Calculated properties

Formula	Space group	System	Method	Remark	Result
MnRuSn	#12	-	r²SCAN	-	density 9.44 g/cm³; decomposition energy (negative if stable) 56 meV per atom; cohesion energy 4.38 eV per atom; DOS at the Fermi level 0.31 per eV per atom
K2(HF)4(HF2)F	P21/c	-	r²SCAN	-	elastic constant C46 -0.2 GPa
Zr(Zn1−xVx)2 (x = 0.25)	#227	randomly substituted solid solution	r²SCAN	-	site-averaged size of the atomic-sphere spin moment on zirconium 0.40 Bohr magnetons; site-averaged size of the atomic-sphere spin moment on vanadium 1.37 Bohr magnetons
Br2Cl4CuRb2	#139	-	r²SCAN+rVV10 shifted to the HSE06 gap	-	theoretical onset energy in excess of the band gap E_g 0.51 eV; threshold energy for direct absorption of 10 per micrometer 3.21 eV; direct absorption coefficient at 589 nm 0.29 per μm; limiting efficiency of a 0.5-micrometre-thick solar cell based on the direct absorption spectrum 11.7 %
Hf3Pt4Sb4	#215	-	r²SCAN	-	cell volume per atom 23.0 Å³ per atom
As4CaNiPdSr	#1	+0.5% [100] uniaxial strain	r²SCAN	-	density of electronic states g(E) within roughly 0.4 eV on either side of the Fermi level 0.367 states/eV per atom; strain energy per atom 0.075 meV per atom; longitudinal stress in uniaxial tension (+) or compression (−) 0.276 GPa
Pd5Ag4Au	P4/mmm	-	r²SCAN	-	ρλ along the worst axis 14.2 ×10⁻¹⁶ Ω m²
Bi2PPd6	#225	-	r²SCAN	-	reflectance (λ = 450 nm) 60 %; reflectance (λ = 550 nm) 59 %; reflectance (λ = 633 nm) 59 %; reflectance (λ = 650 nm) 59 %
hexagonal perovskite Ba5O15Ta4	-	cadmium-on-tantalum substitution (3-fold site), 1 out of 4	PBEsol	-	M_tot per cell 3 Bohr magnetons; maximum local spin moment 0.894 Bohr magnetons
Cr3Ni3Pd	I4/mmm	-	r²SCAN	the magnetic order is undecided	net magnetic moment μ 0.11 μB per atom
Sr2ZnO3	C2/c	-	r²SCAN	-	rms displacement u_rms of O along [100] at T = 298 K 0.113 angstrom; rms displacement of O along the b axis at 298 K 0.090 angstrom; √⟨u_c²⟩ of O at 298 K 0.092 angstrom
plutonium pentafluoride	#87	T = 300 K	r²SCAN+rVV10	-	c-axis phonon thermal conductivity k_ph 3.2 W/m·K